[r2SCANh] orthorhombic barium bromate (Fdd2, #43): unit cell volume = 1297 Å³, number of atoms in the cell = 72, volume per atom = 18.01 Å³
[DFT (r2SCAN)] tetragonal Mn₂Ni₂Al (I4/mmm, #139): unit cell volume (Z = 2) = 123.8 Å³, volume per atom = 12.38 Å³
[hybrid DFT (HSE06)] tetragonal Nb₅Ni₂ (I4/mmm, #139): unit cell volume (Z = 2) = 221.2 Å³, volume per atom = 15.80 Å³
[DFT-PBE] trigonal Ba₃ZrTi₂O₉ (P3̄m1, #164): unit cell volume (Z = 1) = 207.9 Å³, volume per atom = 13.86 Å³
[DFT (r2SCAN)] tetragonal Pd₅InGe (I4mm, #107): unit cell volume (14 atoms) = 226.4 Å³
[PET-MAD-S 1.6+D3(BJ) (machine-learned potential)] rhombohedral InSbSe₂Te (R3m, #160): unit cell volume (hexagonal axes, 15 atoms) = 414.2 Å³
[HSEsol] CdZn3Te4 (P-43m): unit cell volume = 235.3 Å³, number of formula units Z = 1
[PET-OMAD-S (machine-learned potential)] hexagonal HfTaAl (P6₃/mmc, #194): unit cell volume = 107.9 Å³, number of formula units Z = 2